Simulation summary

crystal & symmetry & functional & remark & E_f [eV atom⁻¹] & experiment \\
\hline
LiRh2Mg & Fm-3m & optB86b-vdW & - & -0.15 & - \\
AgCuHgSe2SnTe2 & C2 & HSE06 & - & -0.30 & - \\
CaMg6VO8 & P4/mmm & r²SCAN+U & - & -2.89 & - \\
HfSi3Zr5 & Amm2 & r2SCAN & - & -0.78 & - \\
Ca23Hf4NiO32 & Cmmm & r2SCAN & - & -3.27 & - \\
Cs3Se4Ta & I-42m & HSE06 & - & -1.22 & - \\
Ge4Ni4Sr & I4/m & r2SCAN & - & -0.32 & - \\
ILi & P63/mmc & r²SCAN+rVV10 & - & -1.36 & ILi (cubic, Fm-3m): formation enthalpy = -271 kJ/mol \\
As2Sb6Sc3Y5 & R-3m & PET-OMAD-S+D3(BJ) (machine-learned potential) & - & -1.20 & - \\
MgOSc3 & Pmmm & r2SCAN & - & -1.30 & - \\
C2WZr2 & R3m & rVV10 & doubtful: it includes the strain energy of another functional's geometry & -0.54 & - \\
Li2O7W2 & P-1 & r2SCAN & - & -2.38 & - \\
Zr2VC3 & P4/mmm & r²SCAN+SOC & - & -0.73 & - \\
Ba2NbO6Zr & Fm-3m & PBEsol & - & -3.16 & - \\
Ag2Au3Ga & C2/c & r2SCAN & - & -0.10 & - \\
AuBa2Sn3 & Fmmm & r2SCAN & - & -0.76 & - \\